Calculated properties

hexagonal InTa7O19 (P-6c2), calculated at 300 K / r2SCAN meta-GGA / lattice contribution to the thermal conductivity along a within one grain of size 100 nm 1.3 W m⁻¹ K⁻¹ / intragrain lattice thermal conductivity along b for a grain size of 100 nm 1.3 W m⁻¹ K⁻¹ / κ_L ∥ c (within one 100 nm grain) 1.8 W m⁻¹ K⁻¹
monoclinic SmCuS2 (P2_1/c), calculated at 300 K / r2SCAN meta-GGA / lattice contribution to the thermal conductivity along a within one grain of size 100 nm 1.1 W m⁻¹ K⁻¹ / intragrain lattice thermal conductivity along b for a grain size of 100 nm 1.4 W m⁻¹ K⁻¹ / κ_L ∥ c (within one 100 nm grain) 1.3 W m⁻¹ K⁻¹
3R-AgRhO2, calculated at 600 K / r2SCAN meta-GGA / lattice contribution to the thermal conductivity along a within one grain of size 100 nm 21 W m⁻¹ K⁻¹ / intragrain lattice thermal conductivity along b for a grain size of 100 nm 21 W m⁻¹ K⁻¹ / κ_L ∥ c (within one 100 nm grain) 11 W m⁻¹ K⁻¹
orthorhombic Sr2MgAs2 (Cmc2_1), calculated at 300 K / r2SCAN+rVV10 / lattice contribution to the thermal conductivity along a within one grain of size 100 nm 2.5 W m⁻¹ K⁻¹ / intragrain lattice thermal conductivity along b for a grain size of 100 nm 1.2 W m⁻¹ K⁻¹ / κ_L ∥ c (within one 100 nm grain) 2.0 W m⁻¹ K⁻¹
rhombohedral Cu2Cr3TiS8 (R-3m), calculated at 300 K / r2SCAN meta-GGA (remark: metallic, and in good metals electrons carry most of the heat; the lattice part leaves out scattering by electrons, so may be too high) / lattice contribution to the thermal conductivity along a within one grain of size 100 nm 4.2 W m⁻¹ K⁻¹ / intragrain lattice thermal conductivity along b for a grain size of 100 nm 4.2 W m⁻¹ K⁻¹ / κ_L ∥ c (within one 100 nm grain) 3.8 W m⁻¹ K⁻¹
tetragonal In2AlSb3 (I-4m2), calculated at 300 K / r2SCAN+rVV10 / lattice contribution to the thermal conductivity along a within one grain of size 100 nm 5.3 W m⁻¹ K⁻¹ / intragrain lattice thermal conductivity along b for a grain size of 100 nm 5.3 W m⁻¹ K⁻¹ / κ_L ∥ c (within one 100 nm grain) 2.7 W m⁻¹ K⁻¹
xenotime ytterbium phosphate, calculated at 300 K / r2SCAN meta-GGA / lattice contribution to the thermal conductivity along a within one grain of size 100 nm 6.6 W m⁻¹ K⁻¹ / intragrain lattice thermal conductivity along b for a grain size of 100 nm 6.6 W m⁻¹ K⁻¹ / κ_L ∥ c (within one 100 nm grain) 8.7 W m⁻¹ K⁻¹